Calculations on MnBi (10-11)/Ba<sub>2</sub>ZnN<sub>2</sub> (101) with r²SCAN+rVV10 (remark: this method failed a lab check: work of separation) yield a separation work of 1.89 J m⁻².
With DFT (r2SCAN), we obtain for the (10-12) face of Zr<sub>2</sub>Se in No. 194 an electron work function of 3.57 eV.
With r²SCAN+rVV10, we obtain for LiC (101)/Ge (100), fit 3 a shortest interatomic distance across the interface of 1.95 Å and an interface dipole of -1.81 eV.
Calculations on Fe<sub>2</sub>PdS<sub>4</sub> in No. 14 with HSE06+D3 yield a formation energy from the elements of -0.52 eV per atom.
With DFT (r2SCAN), we obtain for the 121Sb Mössbauer spectrum of PtInSb in P4/nmm a Sb isomer shift relative to InSb of -2.12 mm/s, a signed quadrupole coupling constant (QCC) of Sb of 2.18 mm/s, an EFG V<sub>zz</sub> (Sb) of -4.96 ×10²¹ V/m² and a quadrupole asymmetry parameter for antimony of 0.00.
With r²SCAN with HSE06 band edges, we obtain for Sn-site Al in velikite (Cu<sub>2</sub>HgSnS<sub>4</sub>) (defect formation energy minimized over growth conditions) a midgap formation energy of 0.48 eV.
With DFT (r2SCAN), we obtain for Sr<sub>4</sub>Pd<sub>3</sub>Ge in No. 25 a maximum ρλ over the transport axes of 87.7 ×10⁻¹⁶ Ω m².
With PBEsol + SOC, we obtain for TiNb<sub>3</sub>Ir<sub>4</sub> in No. 123 an a-axis resistivity at 300 K of 27 μΩ·cm and an electrical resistivity along the c axis at 300 K of 49 μΩ·cm.
With r²SCAN+U, we obtain for RaCe2Mn2O7 in I4/mmm a reflectance dip wavelength of 600 nm and a R<sub>min</sub> at the reflectivity dip of 8 %.
Calculations on Fe<sub>2</sub>CoPt<sub>5</sub> in No. 55 with DFT (r2SCAN) yield a mean Bader atomic volume of iron of 9.6 Å³, a mean Bader atomic volume of cobalt of 10.3 Å³ and a mean Bader atomic volume of platinum of 16.8 Å³.
Calculations on WRu<sub>3</sub> in No. 194 with DFT (r2SCAN) yield a ρ of 14.39 g/cm³, an energy relative to the most stable decomposition products of -3 meV atom⁻¹, an atomization energy per atom of 6.76 eV per atom and an electronic density of states at the Fermi level N(E<sub>F</sub>) of 1.00 per eV per atom.
With DFT (r2SCAN), we obtain for PtCu<sub>8</sub>Au<sub>2</sub> in No. 71 a cell volume per atom of 13.6 Å³/atom.
Calculations on mobile holes (h⁺) in AgF in No. 194 with HSE06 + SOC yield a Seebeck coefficient at 900 K and a carrier concentration of 1e+18 cm⁻³ of 857 μV K⁻¹, a Seebeck coefficient at 900 K and a carrier concentration of 1e+19 cm⁻³ of 675 μV K⁻¹, a Seebeck coefficient at 900 K and a carrier concentration of 1e+20 cm⁻³ of 477 μV K⁻¹ and a Seebeck coefficient at 900 K and a carrier concentration of 1e+21 cm⁻³ of 280 μV K⁻¹.
Calculations on Ta<sub>5</sub>N<sub>6</sub> (10-10)/CaMoO<sub>4</sub> (001) with r²SCAN+rVV10 yield a shortest interatomic distance across the interface of 1.93 Å and an interface dipole of -0.335 eV.
Calculations on MnNiAu in No. 44 with DFT (r2SCAN) yield a net magnetization of 0.00 μB/atom.
With hybrid DFT (HSE06), we obtain for PbHgBr4 in C2/m a computed E<sub>gap</sub> of 2.52 eV.
Calculations on Ag2SnSiS4 in Pmn21 with DFT (r2SCAN) yield an electron occupation of the 3p subshell per sulfur atom of 4.7 and a mean energy of the filled sulfur 3p states measured from the valence band edge of -3.15 eV.
Calculations on C<sub>14</sub>H<sub>18</sub>Cl<sub>2</sub>N<sub>2</sub>O<sub>2</sub>Ti in No. 9 with r²SCAN+rVV10 shifted to the HSE06 gap yield a refractive index at 41° from [001] at a wavelength of 589 nm of 1.71, a refractive index along the b axis at 589 nm of 1.80 and a refractive index at 589 nm in a direction 37° from the a axis of 1.84.
With DFT (r2SCAN), we obtain for the (31-42) face of Sm<sub>6</sub>SbO<sub>12</sub> in No. 148 (remark: perhaps lowered by a distortion) a γ<sub>surf</sub> of 1.08 J m⁻².
Calculations on CaY<sub>2</sub>P in No. 166 with r²SCAN+rVV10 yield a R(450 nm) of 24 %, a R(550 nm) of 32 %, a R(633 nm) of 41 % and a R(650 nm) of 43 %.
Calculations on Ho<sub>2</sub>Zn(SO<sub>4</sub>)<sub>2</sub>(TeO<sub>3</sub>)<sub>2</sub> in No. 2 with DFT (r2SCAN) (remark: 4f levels left out) yield a computed derivative of the smallest direct gap with respect to ln V of -0.37 eV and a B of 50.9 GPa.
With MS1, we obtain for CIn4Cl6O in R3m (remark: doubtful) a directional harmonic mean hole mass ⟨1/m<sub>h</sub>*⟩⁻¹ of 0.871 mₑ.
Calculations on Se-site Cl in RuAsSe in No. 4 (crystallographic site 2a located at 0.35, 0.88, 0.88) with DD-RSH-CAM (remark: further charges may be stable) yield a (+/0) thermodynamic transition level above the valence band edge of 0.98 eV and a donor ionization energy (+/0) of 0.55 eV.
With r²SCAN shifted to the HSE06 gap, we obtain for Ca₃Ce₂PuN₆ in C2/m a refractive index n for 589 nm light polarised almost normal to the a–b plane of 2.98, a refractive index along the b axis at 589 nm of 3.40 and a refractive index at 589 nm in a direction 4° from the a axis of 3.60.